formula  space group  system  theory  volume [Å³ per atom]
HfPd4Al3  R-3m  -  DFT (PBEsol)  15.1
Ge₄AsP₃  I4mm  6 GPa  r²SCAN+SOC  17.3
K₃CeU₂O₉  P3m1  -  r²SCAN+U  16.1
Na₂ScInS₄  P2/m  -  r²SCAN+rVV10  20.3
Tl2MgV3F12  C2/m  -  r²SCAN+U  15.6
BaSrCu₃AmO₆  P4mm  -  DFT (r2SCAN)  14.5
Mg₃Zn  Cmcm  -  DFT (r2SCAN)  20.0
LiNbFeSn  F4̄3m  -0.5% (001) biaxial strain  PET-OMat-S (machine-learned potential)  14.5
Cu₂TiO₄  P1  -  DFT (r2SCAN)  10.2
Pm₂Be₂GeO₇  P4̄2₁m  -  DFT (r2SCAN)  11.5
Fe₄CoNi₁₅  P4/mmm  -  SevenNet-l3i5 (machine-learned potential)  11.0
Ti₅Ru₄Ir  P4/mmm  -  DFT (r2SCAN)  14.5
MgHgIn₂  P4/mmm  -  r²SCAN+rVV10  22.9
NbRu₈  I4/mmm  -  PET-MAD-S 1.6 (machine-learned potential)  14.1
BaPdGa6  P4/mmm  +1% biaxial strain in the (001) plane  PET-OMAD-S (machine-learned potential)  20.1
MnVSe3  P21/m  -  r²SCAN+rVV10  20.3